Calculations on Sb$_{3}$O$_{4}$Br (P4/mmm) with GW (G0W0 from r²SCAN) yield an onset of strong absorption (10 per μm) of 3.234 eV, a reflectance at 589 nm of 21.41 %, a refractive index at 589 nm of 2.723, an extinction coefficient at 589 nm of 0.001, a refractive index at 193 nm of 2.577 and an extinction coefficient at 193 nm of 1.918.